formula; space group; method; remark; result
ScTaCo4Ga2; P-6m2; HISS; another spin order may be lower; net moment 6.82 μB/formula unit
K2Li3Mn4O10; P1; r²SCAN+U; -; magnetic moment 0.00 μB/formula unit
KTl2In3Se6; C2/m; r²SCAN+rVV10; -; total magnetic moment per formula unit 0.00 μB
SrTcP; P4/nmm; r²SCAN+rVV10; the magnetic order is undecided; total spin moment 0.47 μB/formula unit
NaSrMn2F7; Imma; PBE+U; -; M_tot per f.u. 0.00 μ_B
Hf2TiAu2B4; Immm; r2SCAN; -; total magnetic moment 0.00 μB per formula unit
LaTiTaO6; P312; r2SCAN; -; total spin moment 0.00 μB/formula unit
Na6MnV2F18; P1; PBE+U; another spin order may be lower; net moment 5.00 μB/formula unit